Task: estimate the SevenNet-0+D3(BJ) (machine-learned potential) result for γ-aluminum trihydride.
Answer: cell volume 223.4 Å³ and number of formula units Z 6

Task: estimate the r²SCAN+rVV10 result for Cu3In2GaSe6 (C2).
Answer: conventional cell volume 1117 Å³, number of formula units Z 4 and volume per atom 23.28 Å³

Q: What does r²SCAN+rVV10 give for Ti2Sn (P63/mmc)?
A: The cell volume V is 108.1 Å³ and the number of atoms in the cell is 6.

Task: estimate the DFT-PBEsol result for Ni5In (Cmmm).
Answer: unit cell volume 141.0 Å³, number of atoms in the cell 12 and volume per atom 11.75 Å³

Q: What does DFT-r2SCAN give for Y2CBi (R-3m)?
A: The cell volume V (hexagonal axes, Z = 3) is 273.7 Å³.

Task: estimate the DFT-r2SCAN result for LaRhSi2 (P21/m).
Answer: unit-cell volume 153.1 Å³ and number of atoms in the cell 8

Task: estimate the DFT-PBEsol result for La2Cu3Al (P63/mmc).
Answer: volume of the conventional unit cell (Z = 2) 223.3 Å³

Task: estimate the r²SCAN+rVV10 result for normal spinel magnesium aluminium oxide.
Answer: cell volume (Z = 8) 524.7 Å³

Q: What does DFT-PBEsol give for NpAu2Si2 (I4/mmm)?
A: The unit-cell volume is 178.7 Å³ and the number of atoms in the cell is 10.

Q: What does PBE+D3(BJ) give for CaH2O2 (P-3m1)?
A: The conventional cell volume is 53.21 Å³, the number of formula units Z is 1 and the volume per atom is 10.64 Å³.

Task: estimate the rev-vdW-DF2 result for Cu4HfZrSe6 (Pm).
Answer: volume of the conventional unit cell (12 atoms) 257.1 Å³

Q: What does DFT-r2SCAN give for Ca2LaSi4 (Immm)?
A: The volume of the unit cell is 317.7 Å³ and the number of formula units Z is 2.

Task: estimate the DFT-r2SCAN result for PuNi3-type NdIr3.
Answer: unit cell volume (hexagonal axes, 36 atoms) 654.1 Å³

Q: What does MACE-MPA-0 (machine-learned potential) give for TiCu2Ga (Fm-3m)?
A: The unit cell volume is 219.4 Å³ and the number of atoms in the cell is 16.

Task: estimate the DFT-PBEsol result for SrCr2NiF8 (Cmmm).
Answer: unit-cell volume (Z = 2) 326.0 Å³

Q: What does SevenNet-l3i5 (machine-learned potential) give for Co3FePdNi3 (P4mm)?
A: The cell volume V (Z = 1) is 94.04 Å³ and the volume per atom is 11.75 Å³.